DFT results

We ran r²SCAN on Sc5Ni6Al in Immm and found that its Drude plasma energy ħΩ_p is 4.67 eV, its square root of the mean-square Fermi velocity is 4.51 ×10⁵ m/s, its ρ·λ is 10.7 ×10⁻¹⁶ Ω m², its smallest principal plasma frequency is 4.09 eV, its ω$_{p}$,max is 5.41 eV and its resistivity–mean free path product along the best axis is 8.30 ×10⁻¹⁶ Ω m².
When MgIrO4 in Pnc2 is calculated with r²SCAN, the bulk modulus K is 163 GPa.
We ran r2SCAN+U on tetragonal PbTiO$_{3}$ in P4mm and found that its four-phonon scattering fraction for heat-carrying modes at 300 K from the Boltzmann transport equation with r2SCAN+U is 14.4 %.
We ran r²SCAN on trigonal YScCu$_{2}$Sn$_{2}$ in P3m1 and found that its bulk modulus K is 88 GPa.
We ran r2SCAN+rVV10 on triclinic AgPSe$_{4}$ in P$\bar{1}$ and found that its E above hull is 83 meV/atom, its cohesive energy is 2.93 eV atom⁻¹ and its crystallographic density D$_{x}$ is 4.44 g/cm3.
When a W$_{Hf}$ center in tetragonal Hf$_{4}$ZrN$_{4}$ in I4/m (1 in 16) is calculated with r2SCAN+SOC, the N(E) within ~0.4 eV of E$_{F}$ is 0.371 states/eV per atom.
When tetragonal MoPt$_{3}$Zn$_{2}$ in P4/mmm is calculated with r²SCAN (remark: metallic, and in good metals electrons carry most of the heat), the B/G ratio is 2.37, the longitudinal speed of sound is 4.72 km/s, the transverse acoustic velocity is 2.45 km/s, the average sound velocity is 2.74 km/s, the Debye temperature T$_{D}$ is 335 K and the theoretical minimum κ$_{L}$ is 0.90 W m⁻¹ K⁻¹.
We ran DD-RSH-CAM on a V$_{Te}$ center in stannite Cu$_{2}$ZnSiTe$_{4}$ and found that its (1-/0) charge transition level above the VBM is 0.84 eV, its (1-/0) charge transition level below the CBM is 0.54 eV, its (2-/1-) charge transition level above the VBM is 1.18 eV and its (2-/1-) charge transition level below the CBM is 0.19 eV.
When CrRh4Ga3 in R-3m is calculated with r²SCAN, the largest sphere-integrated spin magnetic moment is 3.10 Bohr magnetons.
We ran vdW-DF on rhombohedral PtCo$_{3}$Si$_{4}$ in R3 (remark: doubtful: it includes the strain energy of another functional's geometry) and found that its heat of formation is -0.22 eV atom⁻¹.
When Cu3ZnV4O14 in P1 is calculated with the spin-polarised Bethe-Salpeter equation (on G0W0's levels from HSE06), the lowest ligand-field (d→d) transition energy in the Bethe-Salpeter approach is 1.32 eV.
We ran GGA-PBEsol on monoclinic BaPb$_{2}$Br$_{5}$Cl in Cm and found that its cell volume per atom is 35.0 Å^3/atom.
We ran HSE06 on trigonal NiSnTeO$_{6}$ in P$\bar{3}$1c and found that its largest unsigned sphere-projected magnetic moment among nickel sites is 1.71 Bohr magnetons.
We ran r2SCAN+rVV10 with HSE06 band edges on Cs vacancy in Cs2CdSn3Se8 in P212121 (site 4a at 0.25 0.88 0.05, in the growth that favours it most) (remark: further charges may be stable) and found that its energy of formation for net charge 0 with the electron chemical potential at the VBM is 1.44 eV and its energy of formation for net charge -1 with the electron chemical potential at the VBM is 1.93 eV.
When monoclinic PbGaF$_{7}$ in P2$_{1}$ is calculated with r²SCAN, the bulk modulus K is 57 GPa.
We ran r²SCAN on the (110) surface plane of fergusonite NdNbO$_{4}$ (NdO termination above O, from the bulk band edges) (remark: 4f levels left out) and found that its surface IP is 5.34 eV.
When tetragonal Ba$_{2}$Ag$_{2}$SeTeBr$_{2}$ in P4mm is calculated with HISS+SOC, the calculated E$_{g}$^dir is 2.259 eV, the hole effective mass (harmonic mean over directions) is 0.635 m₀, the Hill-averaged shear modulus G$_{H}$ is 13.34 GPa, the Young's modulus E in the Hill approximation is 35.31 GPa, the C$_{11}$ is 55.96 GPa and the C$_{12}$ is 22.74 GPa.
We ran HSE06 with spin–orbit coupling on TaPtS5 in Cmcm and found that its S$_{undoped}$(300 K) is 1 μV K⁻¹ and its S$_{undoped}$(600 K) is 3 μV K⁻¹.
When ScNi4Ag in F-43m is calculated with r²SCAN, the Poisson's ratio (Voigt–Reuss–Hill average) is 0.289, the longitudinal acoustic velocity (polycrystalline average) is 5.779 km/s, the aggregate shear-wave velocity V$_{S}$ is 3.147 km/s and the Debye temperature from elastic wave velocities is 445.4 K.
We ran SevenNet-0 (machine-learned potential) on tetragonal Ag$_{2}$ZnPbTe$_{4}$ in I$\bar{4}$ and found that its bulk modulus K is 34 GPa.
We ran r2SCAN shifted to the HSE06 gap on tetragonal V$_{4}$Co$_{5}$Sb$_{5}$ in I$\bar{4}$ and found that its ordinary index n$_{o}$ at 589 nm (E ⊥ c) is 6.42 and its refractive index for 589 nm light polarised parallel to the c-axis is 6.91.
When rhombohedral TlAg$_{2}$LaCl$_{6}$ in R3 is calculated with r2SCAN+rVV10, the E above hull is 83 meV/atom, the cohesive energy is 3.67 eV atom⁻¹, the crystallographic density D$_{x}$ is 4.59 g/cm3 and the E$_{form}$ (SOC) is -1.567 eV atom⁻¹.
When orthorhombic ThN$_{2}$ in Pbca (no spin) is calculated with r²SCAN, the cell volume per atom is 13.6 Å^3/atom.
When PbHg2O4 in C2/m is calculated with r²SCAN, the Pb 6s orbital occupancy per atom is 1.0, the occupied Pb 6s band centre relative to the VBM is -6.97 eV, the Pb 6p orbital occupancy per atom is 0.9, the occupied Pb 6p band centre relative to the VBM is -3.45 eV, the Hg 5d orbital occupancy per atom is 9.7 and the occupied Hg 5d band centre relative to the VBM is -5.45 eV.